1. HgZnO2 in I-42d: PET-OMAD-S (machine-learned potential) volume of the unit cell (16 atoms) 228.0 Å³
2. AgCuAl6 in Cmmm: r²SCAN volume of the unit cell (Z = 2) 247.0 Å³, volume per atom 15.44 Å³
3. BaWO4 in I-4: PBE0 cell volume V (12 atoms) 193.2 Å³
4. TlInS2 in R-3m: PBE cell volume V (hexagonal axes, Z = 3) 298.7 Å³
5. Gd2YMg2Si3O11N in I-4: r²SCAN unit cell volume (Z = 8) 1790 Å³, volume per atom 11.19 Å³
6. Sc3C2F in Cmcm: PBEsol conventional cell volume 297.1 Å³, number of formula units Z 4
7. SrAl3Si in I4mm: r²SCAN conventional cell volume 212.4 Å³, number of atoms in the cell 10
8. SrMnCl5 in Pmmm: r²SCAN+U cell volume V 228.4 Å³, number of atoms in the cell 7
9. Ag5Ga3 in C2/m: HSE06 unit cell volume (16 atoms) 276.3 Å³, volume per atom 17.27 Å³
10. BaBeSi2O6 in P2_1: r²SCAN volume of the conventional unit cell 248.6 Å³, number of formula units Z 2
11. ReO3-type MoO3 in Pm-3m: PBEsol conventional cell volume (4 atoms) 54.44 Å³
12. Fe2SbTe in P-6m2: r²SCAN cell volume 77.44 Å³, number of formula units Z 1, volume per atom 19.36 Å³
13. RbCoSbF6 in P3: r²SCAN+U conventional cell volume (9 atoms) 154.0 Å³
14. AgGeBr3 in P1: r²SCAN+rVV10 unit-cell volume 140.7 Å³, number of atoms in the cell 5
15. HfPt5Be in P4/mmm: r²SCAN unit-cell volume (7 atoms) 105.2 Å³
16. NbSnS3Se in Ima2: r²SCAN unit cell volume 585.5 Å³, number of formula units Z 4
17. NiCoSnS4 in P4122: r²SCAN+rVV10 unit cell volume (28 atoms) 481.3 Å³
18. BaPd2Ge in R-3m: r²SCAN cell volume V (hexagonal axes) 282.0 Å³, number of formula units Z 3
19. Ti2PdPtAl2 in P-6m2: r²SCAN volume of the unit cell 91.98 Å³, number of formula units Z 1
20. TiVCN in P3m1: r²SCAN cell volume (4 atoms) 36.96 Å³, volume per atom 9.239 Å³
21. La3PtSi2 in Pnma: r²SCAN cell volume V 645.1 Å³, number of atoms in the cell 24
22. Be3ZnSTe3 in R3m: r²SCAN+rVV10 unit cell volume (hexagonal axes, Z = 3) 517.4 Å³
23. HgZn2S3 in C2: r²SCAN unit cell volume 237.9 Å³, number of atoms in the cell 12, volume per atom 19.82 Å³
24. RaCa2MgSi2O8 in P-3: r²SCAN unit-cell volume 177.0 Å³, number of atoms in the cell 14
25. NbW3Ti2C3 in P3m1: PBEsol volume of the conventional unit cell (Z = 1) 113.2 Å³
26. PtPdCo3Ni in R3m: EAM (force field) unit cell volume (hexagonal axes, Z = 3) 221.2 Å³
27. CdMnGa4S8 in P-4: r²SCAN+rVV10 unit cell volume (Z = 1) 306.7 Å³
28. PrPd2Bi in Fm-3m: r²SCAN unit cell volume 349.3 Å³, number of atoms in the cell 16, volume per atom 21.83 Å³
29. K2NaAlF6 in Fm-3m: r²SCAN0 unit cell volume 519.2 Å³, number of atoms in the cell 40
30. CdHg5S6 in Pm: SevenNet-0+D3(BJ) (machine-learned potential) cell volume V 311.1 Å³, number of atoms in the cell 12, volume per atom 25.93 Å³
31. TiSnS2Se2 in Cm: HSE06+D3(BJ) unit cell volume (Z = 2) 259.1 Å³, volume per atom 21.59 Å³
32. Zn3CoFe8O16 in R3m: r²SCAN+U conventional cell volume (hexagonal axes) 901.3 Å³, number of atoms in the cell 84